Computed values

compound; space group; functional; result
MgCdS₂; Cm; PET-OMAD-S (machine-learned potential); "unit cell volume 189.1 Å³; number of formula units Z 2; volume per atom 23.64 Å³"
L21 Ni₂TaAl; -; B3LYP; "cell volume 215.0 Å³; number of atoms in the cell 16"
CaZnPtGe₂; I4̄m2; PET-OMat-S (machine-learned potential); "unit-cell volume (Z = 2) 191.6 Å³; volume per atom 19.16 Å³"
Ga₂NAs; P3m1; PBE; unit cell volume (Z = 1) 69.58 Å³
Zn₂GaMg; C2/m; r²SCAN; "unit cell volume 132.3 Å³; number of formula units Z 2"
ZrNi₃Ge₂; C2/m; r²SCAN; "unit cell volume (36 atoms) 498.2 Å³; volume per atom 13.84 Å³"
K₃Tl₂Sn₄; Immm; r²SCAN; "volume of the conventional unit cell (Z = 4) 1322 Å³; volume per atom 36.72 Å³"
PbBeSiO₄; Cm; r²SCAN; volume of the unit cell (14 atoms) 178.1 Å³
LuPd; P2₁/m; HSE06; "unit cell volume 85.20 Å³; number of formula units Z 2; volume per atom 21.30 Å³"
TaCo2B4; Immm; BLYP; volume of the conventional unit cell (14 atoms) 123.2 Å³
ZrAgF6; Fm-3m; PBEsol; "unit-cell volume 590.3 Å³; number of formula units Z 4; volume per atom 18.45 Å³"
GaTaO₃; C2/m; HSE06; "unit cell volume 707.6 Å³; number of formula units Z 8"
B1 niobium carbide; -; PBEsol; unit cell volume (Z = 4) 88.13 Å³
Lu₃BiTi₄O₁₄; R3̄m; r²SCAN+U; cell volume V (hexagonal axes, Z = 3) 770.2 Å³
MgLu₂TiO₆; P2₁/c; r²SCAN; "conventional cell volume 218.8 Å³; number of atoms in the cell 20"
CdBeSe₂; I4̄2d; r²SCAN; "unit cell volume (16 atoms) 355.0 Å³; volume per atom 22.19 Å³"